Calculated properties

In3GaP2As2 [Pmm2] | r²SCAN | volume of the conventional unit cell 204.6 Å³ | number of formula units Z 1 | volume per atom 25.58 Å³
MoOCl2 [C2/m] | PBE+D3 | volume of the conventional unit cell 305.0 Å³ | number of atoms in the cell 16 | volume per atom 19.06 Å³
Ni3P [P6322] | vdW-DF3-opt2 | volume of the unit cell 96.93 Å³ | number of formula units Z 2
Zr2AuZn6 [P-3m1] | r²SCAN | unit cell volume (Z = 1) 146.8 Å³
In2ScAlN4 [Pm] | PBEsol | volume of the conventional unit cell 110.6 Å³ | number of formula units Z 1
ScInSe2 [R-3m] | r²SCAN | cell volume V (hexagonal axes, Z = 3) 306.0 Å³
MgCd3HgSeTe4 [Cm] | PBEsol | volume of the unit cell 656.4 Å³ | number of atoms in the cell 20
CsAgTiO3 [C2/c] | HSE06 | cell volume V 469.4 Å³ | number of atoms in the cell 24
half-Heusler TiNiSn | vdW-DF-cx | unit-cell volume (12 atoms) 203.3 Å³ | volume per atom 16.94 Å³
LaCuGe [P63/mmc] | r²SCAN | unit-cell volume (Z = 2) 132.2 Å³ | volume per atom 22.03 Å³
AgHg2AlO4 [P2/c] | PBEsol | conventional cell volume (Z = 2) 247.5 Å³ | volume per atom 15.47 Å³
GaAl2MoTe6 [P2/c] | r²SCAN+rVV10 | unit cell volume (20 atoms) 541.2 Å³